crystal & space group & system & functional & remark & result \\
\hline
SrO-terminated SrTiO3(001)–Sn(100) interface & - & - & r2SCAN+rVV10 & this method failed a lab check: a work of adhesion's change between two substrates & work of separation W_sep 0.600 J/m^2; W_ad (capped at 2γ_metal) 0.605 J/m^2; contact angle θ 89.0 ° \\
AgBiF4 & P4/mmm & - & PBEsol & - & V/N 15.0 Å³ per atom \\
KTmSnCl6 & P312 & - & HSE06 & 4f levels left out & calculated E_g^dir 4.79 eV; calculated band gap with SOC 4.62 eV; calculated E_g^dir (with SOC) 4.62 eV \\
Zr2SnS2Se4 & P3m1 & - & r2SCAN+D3(BJ) & - & ρ_calc 5.087 g cm⁻³; mean NN distance 2.640 Å; a-axis length 3.752 Å; c-axis length 18.24 Å; average distance from the Sn site to its 6 nearest neighbors 2.644 Å \\
CaTaGe & P4/nmm & - & PET-OMAD-S (machine-learned potential) & - & stiffness matrix element C44 41.65 GPa; ν_H 0.276 \\
C28H36S2 & P-1 & - & r2SCAN+rVV10 shifted to the HSE06 gap & - & absorption threshold for vertical transitions at α = 1 μm⁻¹ 3.58 eV; calculated absorption onset relative to the band gap 0.12 eV; absorption threshold for vertical transitions at α = 10 μm⁻¹ 3.67 eV; direct contribution to the absorption coefficient at 589 nm 0.00 per μm; limiting efficiency of a 0.5-micrometre-thick solar cell based on the direct absorption spectrum 0.9 % \\
amorphous zinc indium oxide (In/(Zn+In) = 0.4) & - & - & r2SCAN+rVV10 & a learned potential made the glass & volumetric mass density 6.164 g cm⁻³; Young's modulus 96.081 GPa; average coordination number of the cations 4.644; mean bond length 2.060 Å; per-atom formation energy -1.642 eV/atom \\
Mg2Ga2Te5 & P-3m1 & - & r2SCAN+rVV10 and r2SCAN & - & electron polaron coupling constant α 0.368; e⁻ polaron binding energy 8.6 meV; polaron-renormalized electron effective mass 0.12 mₑ; hole Fröhlich parameter α_h 1.26; E_bind of the hole polaron 30 meV; mean LO phonon frequency ω_LO 23 meV \\
Sr2RuCuZn6 & C2/m & - & HSE06 & - & calculated bandgap 0.00 eV \\
Cu3TiCl2F6 & C2/m & - & r2SCAN+U & - & net spin moment 0.08 μB/atom \\
YNb3S6 & P63/mcm & - & r2SCAN + SOC & The undoped crystal's own electrons and holes change the coefficient by 10 μV/K or more up to 10¹⁸ per cm³ at 600 K and up to 10¹⁹ at 900 K, and the second set's often at heavier doping and lower temperature too. Those values hang on the gap, and on giving electrons and holes the same relaxation time. r2SCAN usually makes a gap too narrow. HSE06 gives these bands a gap of 0.85 eV & 300 K conductivity-to-relaxation-time ratio (undoped) 8.1e-05 ×10¹⁸ per Ω m s; 600 K conductivity-to-relaxation-time ratio (undoped) 0.033 ×10¹⁸ per Ω m s; 900 K conductivity-to-relaxation-time ratio (undoped) 0.31 ×10¹⁸ per Ω m s \\
CsLiSnCl6 & P312 & - & r2SCAN+rVV10 & - & V/N 31.2 Å³ per atom \\
NaNbO3 & R3c & neutral O-site vacancy, 40 atoms per supercell & r²SCAN & - & mean radial shift ⟨Δr⟩ of the defect's first neighbours (negative if inward) 0.102 Å \\
beta-MnS & F-43m & - & r2SCAN and HSE06 & - & 11 component of the elastic stiffness tensor in Voigt notation 75.0 GPa; 12 component of the elastic stiffness tensor in Voigt notation 52.6 GPa; 44 component of the elastic stiffness tensor in Voigt notation 25.1 GPa \\
Y5ZrRu6 & Immm & - & r²SCAN & - & G 55.9 GPa; Young's modulus 147 GPa; Poisson's ratio σ 0.31; ρ_calc 8.28 g cm⁻³; modulus of hydrostatic compression 129 GPa; universal anisotropy 0.52 \\
LiZnF3 & R3c & - & r²SCAN & - & E_above_hull 6 meV/atom; E_coh 3.95 eV/atom; ρ_calc 4.21 g cm⁻³ \\